Computed values

Ga$_{6}$ScY [P4/mmm, tetragonal] / N12 / cell volume (8 atoms) 139.5 Å³
WS$_{3}$ [Pm$\bar{3}$m, cubic] / PBE+D3(BJ) / cell volume 100.5 Å³ / number of atoms in the cell 4
AuCuCaSi$_{2}$ [I$\bar{4}$m2, tetragonal] / DFT-r2SCAN / cell volume 174.5 Å³ / number of formula units Z 2
Nb$_{4}$SiSb$_{2}$ [I4/mcm, tetragonal] / DFT-r2SCAN / cell volume (28 atoms) 537.3 Å³
Sn$_{5}$STe$_{4}$ [I4/mmm, tetragonal] / PET-OMat-S (machine-learned potential) / cell volume (20 atoms) 628.0 Å³
Hf2Pt2S2Te5Se [Cm] / DFT-r2SCAN / cell volume 639.0 Å³ / number of formula units Z 2
W2NbAl [P42/mmc] / DFT-PBEsol / cell volume (8 atoms) 125.6 Å³
V$_{6}$O$_{5}$F$_{19}$ [P1, triclinic] / r2SCAN+U+rVV10 / cell volume (30 atoms) 369.0 Å³ / volume per atom 12.30 Å³